DFT results

1. tin sesquioxide (Sn2O3) (space group R-3), substitutional S on the O site, in the growth regime where the defect forms most readily: r2SCAN+rVV10 with HSE06 band edges formation energy with the Fermi level at midgap 0.57 eV